Calculated properties

When cubic KMgCl3 is calculated with HSE, the cell volume V (5 atoms) is 124.0 Å³.

When tetragonal Cd3ZnSe4 (I-42m, no. 121) is calculated with r²SCAN, the cell volume V is 434.8 Å³, the number of formula units Z is 2 and the volume per atom is 27.17 Å³.

We ran r²SCAN on BaHgS2 (Pmc21) and found that its cell volume V (16 atoms) is 455.0 Å³.

We ran GGA-PBEsol on CaCoSi2O6 pyroxene and found that its cell volume V (40 atoms) is 436.3 Å³.

We ran r²SCAN on tetragonal Sr3CaMn2FeO10 (I4mm, no. 107) and found that its cell volume V (34 atoms) is 393.7 Å³ and its volume per atom is 11.58 Å³.

When triclinic MgZn5S2Se2Te2 (P1, no. 1) is calculated with r²SCAN, the cell volume V (12 atoms) is 288.2 Å³.

When cubic VRh2Zn (Fm-3m, no. 225) is calculated with r²SCAN, the cell volume V (Z = 4) is 214.7 Å³.

When tetragonal Ta4Nb4InSe3 (P4mm, no. 99) is calculated with optB88-vdW, the cell volume V is 228.7 Å³ and the number of atoms in the cell is 12.